* monoclinic PuAc2Cs2O6 (C2/m): r2SCAN total magnetic moment per atom 0.36 μB/atom
* orthorhombic FeCrB2 (Pmc21): r2SCAN total magnetic moment per atom 0.90 μB/atom
* tetragonal CoTi2 (I4/mmm), under 4 GPa pressure: r²SCAN+SOC total magnetic moment per atom 0.18 μB/atom
* Cd2AuAlS4 (I-42m): r2SCAN total magnetic moment per atom 0.00 μB/atom